Task: estimate the TASK result for a two-dimensional crystal of orthorhombic Mo2 S3 Te1 (Pmc21, no. 26) (layer count 2) (remark: doubtful).
Answer: surface electron affinity 5.64 eV

Q: What does hybrid DFT (HSE06) give for tetragonal Ba1 O4 Sr1 (P4/mmm, no. 123)?
A: The calculated least direct gap is 4.08 eV, the calculated band gap with spin-orbit coupling is 4.07 eV, the density is 5.20 g/cm³ and the energy above competing phases is 45 meV/atom.

Task: estimate the DFT (r2SCAN) result for monoclinic Co3 Ge2 In2 (C2/m, no. 12).
Answer: field gradient Vzz (In) 10.7 ×10²¹ V/m², field gradient's asymmetry (In) 0.87, quadrupole coupling size (In) 200 MHz, highest NQR line (In) 31.2 MHz, field gradient Vzz (Ge) 18.0 ×10²¹ V/m² and field gradient's asymmetry (Ge) 0.49

Q: What does HSE06+SOC give for the Zn0.1875Mg0.8125Se/ZnSe0.6875Te0.3125 heterojunction grown on InP(001)?
A: The electron barrier from the first layer into the second is -0.259 eV, the hole barrier from the first layer into the second is -1.174 eV, the calculated first layer's gap is 3.220 eV and the calculated second layer's gap is 1.786 eV.